DFT results

HSE06 predicts that Co2As2O7 (Cm) has a calculated band-gap energy of 3.79 eV.
r2SCAN predicts that Cu2CdSiSe2Te2 (C2) (-3% uniaxial strain along [001]) has a calculated band-gap energy of 0.73 eV.
HSE06+D3 gives BiNS2F6 (Cmmm) (under +2.25% shear between [100] and [010]) a calculated band-gap energy of 3.06 eV.
HSE12s gives a sheet of WMoO6 (-0.8% biaxial strain in its plane) a calculated band-gap energy of 2.76 eV.
r2SCAN+D3(BJ) predicts that Mg3ZnS2Se2 (R3m) has a calculated band-gap energy of 2.72 eV.
HSE06 gives C24H26N4O4 (P-1) a calculated band-gap energy of 3.32 eV.
HSE06 gives Cs3RbCu2P2 (Pm) a calculated band-gap energy of 1.45 eV.
HSE06 gives BaCaMg2Nb2N6 (Pmmn) a calculated band-gap energy of 1.83 eV.
DD-RSH-CAM predicts that PbCdSe2 (I-42d) has a calculated band-gap energy of 2.06 eV.
HSE06 gives LiMgPtBi (F-43m) a calculated band-gap energy of 0.00 eV.
In experiments on SnSe (Pnma), the band gap is 0.9 eV (indirect). HSE06 predicts that SnSe (Fmm2) (remark: doubtful) has a calculated band-gap energy of 0.34 eV.
HSE06 predicts that KCu2P (I41/amd) has a calculated band-gap energy of 1.41 eV.
LDA (VWN) gives Ti2C (P-31m) (cell parameters taken from W2C) a calculated band-gap energy of 0.00 eV.
an optimally tuned hybrid with spin-orbit coupling predicts that ordered Mg0.125Zn0.875O (P3m1) has a calculated band-gap energy of 3.71 eV.
r2SCAN+rVV10 gives C6H5HgN5S2 (C2/c) a calculated band-gap energy of 2.77 eV.
PBEsol gives BaPdRhCd (Pmn2_1) a calculated band-gap energy of 0.00 eV.